Calculated properties

Within r2SCAN, V4N3 (Pbam) is found to have a conventional cell volume (14 atoms) of 132.6 Å³.

Sr2SnZrO6 (Amm2) was studied in MACE-MPA-0 (machine-learned potential), where its conventional cell volume equals 286.9 Å³ and its number of atoms in the cell equals 20.

Within HSE06, Mo2Ge (P-3m1) is found to have a conventional cell volume of 45.29 Å³ and a number of atoms in the cell of 3.

Within r2SCAN, Pd5Ge (C2/m) is found to have a conventional cell volume (Z = 2) of 179.2 Å³.

TiMnRh4Al2 (P4/mmm) was studied in r²SCAN+rVV10, where its conventional cell volume equals 109.4 Å³ and its number of formula units Z equals 1.

Within PET-OMat-S (machine-learned potential), Ba2SnTe3 (P-3m1) is found to have a conventional cell volume (6 atoms) of 244.2 Å³.

Within r²SCAN+rVV10, B1 InSb is found to have a conventional cell volume (Z = 4) of 221.8 Å³ and a volume per atom of 27.73 Å³.

Within r²SCAN+rVV10, CoTa2Se5 (Cmcm) is found to have a conventional cell volume (Z = 4) of 704.3 Å³ and a volume per atom of 22.01 Å³.

MnFe3Si4 (R3) was studied in r2SCAN, where its conventional cell volume (hexagonal axes, 24 atoms) equals 266.9 Å³.

CoTiF6 (R-3) was studied in r²SCAN+U, where its conventional cell volume (hexagonal axes) equals 313.9 Å³ and its number of atoms in the cell equals 24.

Within PBEsol, HfCoAl (P-62m) is found to have a conventional cell volume of 134.8 Å³ and a number of atoms in the cell of 9.

BaAu2In (Pnma) was studied in r2SCAN, where its conventional cell volume (Z = 4) equals 430.1 Å³.

Al (Fm-3m) was studied in PBE, where its conventional cell volume (4 atoms) equals 66.04 Å³ and its volume per atom equals 16.51 Å³.

Within PBE0, cubic Laves phase LaAl2 (Fd-3m) is found to have a conventional cell volume of 538.1 Å³, a number of atoms in the cell of 24 and a volume per atom of 22.42 Å³.

L12 AuCu3 was studied in PBEsol, where its conventional cell volume (Z = 1) equals 51.27 Å³.

Within r2SCAN, SnC (P3m1) is found to have a conventional cell volume of 321.3 Å³, a number of atoms in the cell of 20 and a volume per atom of 16.07 Å³.